Calculated properties

| compound | symmetry | method | magnetic moment [μB per formula unit] |
|---|---|---|---|
| Ba8CdZn15O24 | Fmm2 | r2SCANh | 0.00 |
| hexagonal Bi$_2$WLu$_6$ | P$\bar{6}$2m | r²SCAN | 0.00 |
| monoclinic Pb$_4$Mn$_4$W | C2/m | r²SCAN | 14.60 |
| monoclinic RbPuO$_5$P | C2/c | r²SCAN | 4.0 |
| monoclinic GaMg$_4$LiO$_6$ | C2/m | HSE | 0.00 |
| rhombohedral Ta$_4$N$_3$ | R$\bar{3}$m | r²SCAN | 0.00 |
| ε-Mn$_4$N | - | GGA-PBEsol | 1.56 |
| tetragonal MnRb$_3$H$_5$ | I4/mcm | r²SCAN | 0.00 |
| orthorhombic Y$_4$Se$_3$ | Cmmm | r²SCAN | 0.00 |
| ReOsB6 | Imm2 | GGA-PBE | 0.00 |
| zinc-blende TcN | - | r2SCAN+rVV10 | 0.00 |
| monoclinic NpCu$_2$Cl$_6$ | P2$_1$/c | r2SCAN+rVV10 | 3.00 |